With r²SCAN+rVV10 with HSE06 band edges, we obtain for a substitutional chlorine impurity at the sulfur site in NbS<sub>3</sub>-I (2i site, fractional coordinates 0.04, 0.13, 0.84, growth regime where this defect forms most readily) an energy of formation for net charge +1 with the electron chemical potential at the VBM of 0.62 eV and an energy of formation for net charge -1 with the electron chemical potential at the VBM of 1.78 eV. Calculations on the Mössbauer hyperfine parameters of 121Sb in rhombohedral FrK<sub>2</sub>Au<sub>3</sub>Sb<sub>2</sub> (#166) with r²SCAN+rVV10 yield a Sb IS vs. InSb of 0.79 mm/s, a Sb quadrupole interaction eQV_zz of -0.83 mm/s, an EFG V<sub>zz</sub> (Sb) of 1.88 ×10²¹ V/m² and an asymmetry parameter η of the Sb EFG tensor of 0.00. Calculations on the (1 0 1) surface of tetragonal Sc<sub>3</sub>RuGa<sub>2</sub> (#123) (terminated by ScGa over ScRu) with r2SCAN yield a specific surface energy of 1.77 J/m^2. Calculations on ZnO2 (Pa-3) (+3% biaxial strain in the (001) plane) with PBEsol (remark: without LO-TO splitting) yield a top zone-centre optical mode of 854 cm-1. Calculations on RbHgPdCl5 (C2/c) with r²SCAN+rVV10 yield a ΔE<sub>hull</sub> of 85 meV atom⁻¹, an atomisation energy per atom of 2.69 eV atom⁻¹, a crystallographic density D<sub>x</sub> of 4.22 g/cm3 and a heat of formation with spin-orbit effects included of -1.118 eV atom⁻¹. Calculations on a substitutional titanium impurity at the aluminum site in triclinic Ru<sub>3</sub>Al<sub>2</sub>Si<sub>3</sub> (#2) (Wyck. 2i, x/a = 0.42, y/b = 0.67, z/c = 0.06) with r²SCAN with HSE06 band edges (remark: further charges may be stable) yield a 0–0 transition energy for electron capture starting from charge state +1 of 0.40 eV, a relaxation energy E<sub>rel</sub> (electron capture, initial charge +1) of 0.34 eV, an average phonon energy for electron capture in charge state +1 of 23 meV, a lower bound on the Huang–Rhys factor S for electron capture in charge state +1 of 14.3 and a classical CC-diagram barrier to nonradiative electron trapping by a defect of charge +1 of 0.00 eV. With r2SCAN, we obtain for B3Rh4Zn (Pmmm) a reflectance at a wavelength of 450 nm of 41 %, a reflectance at a wavelength of 550 nm of 45 %, a reflectance at a wavelength of 633 nm of 48 % and a reflectance at a wavelength of 650 nm of 49 %. Calculations on tetragonal GdNp<sub>2</sub>O<sub>2</sub>Se<sub>3</sub> (#139) with r2SCAN yield a theoretical electronic band gap of 0.00 eV. With HSE06, we obtain for tetragonal Ru<sub>2</sub>CoPtNi<sub>2</sub>Al<sub>6</sub> (#107) a theoretical electronic band gap of 0.00 eV. Calculations on galena (PbS) (#225) with r²SCAN + spin-orbit coupling (remark: The undoped crystal's own electrons and holes change the coefficient by 10 μV/K or more up to 10¹⁸ per cm³ at 300 K, up to 10¹⁹ at 600 K and up to 10¹⁹ at 900 K, and the second set's often at heavier doping and lower temperature too. Those values hang on the gap, and on giving electrons and holes the same relaxation time. r2SCAN usually makes a gap too narrow. HSE06 gives these bands a gap of 0.29 eV) yield an undoped Seebeck coefficient α at 300 K (scattering rate ∝ DOS) of 9 μV/K, an undoped Seebeck coefficient α at 600 K (scattering rate ∝ DOS) of 3 μV/K and an undoped Seebeck coefficient α at 900 K (scattering rate ∝ DOS) of -4 μV/K. With r²SCAN+rVV10, we obtain for rhombohedral Sb<sub>4</sub>Te<sub>3</sub> (#166) an ε<sub>2</sub>^inter(0.5 eV) of 34, an ε<sub>2</sub>^inter(0.75 eV) of 36, an ε<sub>2</sub>^inter(1 eV) of 41, an ε<sub>2</sub>^inter(1.25 eV) of 53, an ε<sub>2</sub>^inter(1.5 eV) of 57 and an ε<sub>2</sub>^inter(2 eV) of 51. With LDA, we obtain for tetragonal Pt<sub>4</sub>NiCu<sub>3</sub> (#123) a magnetization M of 0.16 μB/atom. With r²SCANh, we obtain for rhombohedral CdAlSbTe (#160) (ISPIN = 1) a formation energy per atom of -0.25 eV atom⁻¹. With r2SCAN, we obtain for tetragonal Hf<sub>4</sub>AlGe<sub>7</sub> (#119) an ε<sub>2</sub>^inter(3 eV) of 23 and an ε<sub>2</sub>^inter(5 eV) of 14. With r2SCAN, we obtain for monoclinic LuBiO<sub>4</sub> (#15) (at T = 300 K) a 50% quantile of the κ<sub>L</sub>-weighted phonon frequency distribution of 59 cm-1 and a 90% quantile of the κ<sub>L</sub>-weighted phonon frequency distribution of 255 cm-1. Experimentally, Zr (P63/mmc) has a C33 of 166 GPa (single crystal), a C44 of 33.4 GPa (hexagonal, single crystal, 298 K) and a C66 of 43.2 GPa (α, single crystal, 73 K). With r²SCAN+D4, we obtain for hcp Zr an elastic tensor component C<sub>33</sub> of 170 GPa, an elastic tensor component C<sub>44</sub> of 33.6 GPa and an elastic tensor component C<sub>66</sub> of 45.6 GPa. Calculations on tetragonal CaCu<sub>2</sub>Zn<sub>2</sub> (#139) with HSE06 yield a N(E) within ~0.2 eV of E<sub>F</sub> of 0.346 states/eV per atom. With r²SCAN with HSE06 band edges, we obtain for a silver-on-zinc antisite defect in monoclinic AgZnPO<sub>4</sub> (#14) (remark: further charges may be stable) a (0/-) thermodynamic transition level above the valence band edge of 1.96 eV and a (0/-) thermodynamic transition level below the conduction band edge of 1.64 eV. With r²SCAN+rVV10 with HSE06 band edges, we obtain for a film of cubic YB<sub>12</sub>(100) on pyroxene-type BiGaO<sub>3</sub>(001) (remark: this method failed a lab check: a barrier's change between two metals on one substrate) a Schottky barrier Φ<sub>n</sub> of 1.16 eV and a Schottky barrier Φ<sub>p</sub> of 1.78 eV. Calculations on CaThN2 (R-3m) with r²SCANh yield a theoretical direct gap E<sub>g</sub>^dir of 2.25 eV, a theoretical SOC-corrected band gap of 1.95 eV, a crystallographic density D<sub>x</sub> of 7.42 g/cm3 and a formation energy with respect to competing phases of 13 meV atom⁻¹. Calculations on orthorhombic VNi<sub>2</sub>Rh<sub>5</sub> (#42) with r2SCAN yield a formation energy per atom of -0.14 eV atom⁻¹. Calculations on triclinic K<sub>2</sub>AuSbCl<sub>6</sub> (#1) with r²SCAN+rVV10 shifted to the HSE06 gap yield a n(0) of 1.88, an electronic contribution to the dielectric constant of 3.54, a refractive index at a wavelength of 589 nm of 1.95, a Δn(λ → ∞) of 0.119, a birefringence at 589 nm of 0.132 and an Abbe number (ν<sub>d</sub>) of 18. Calculations on ScMnCu4Al2 (P4/mmm) with r2SCAN yield an unscreened free-electron (Drude) plasma energy of 4.83 eV, a minimum unscreened plasma energy over polarizations of 4.39 eV, a lowest volume plasmon energy E<sub>p</sub> of 14.73 eV, a quasi-static Q<sub>LSPR</sub> (−ε<sub>1</sub>/ε<sub>2</sub>) at 633 nm of 0.51, a solar absorptance at zero transmittance of 42 % and a daylight transmission at 10 nm thickness of 37 %. Calculations on tetragonal AuZn (#129) with r2SCAN yield a crystallographic density D<sub>x</sub> of 13.46 g/cm3, a mean nearest-neighbour (NN) spacing of 2.639 Å, an a of 3.435 Å, a c of 5.484 Å and an average of the 10 shortest interatomic distances from the Zn site of 2.766 Å.